Calculated properties

| Formula | Symmetry | Theory | Onset of direct absorption at 1 per μm [eV] | Calculated onset above band gap [eV] | Onset of direct absorption at 10 per μm [eV] | Direct absorption at 589 nm [per μm] | Efficiency of an ideal solar cell 0.5 μm thick by direct absorption [%] |
|---|---|---|---|---|---|---|---|
| monoclinic LiHf2VF11 | No. 12 | r²SCAN+U shifted to the HSE06 gap | 3.87 | 0.00 | 4.33 | 0.00 | 0.1 |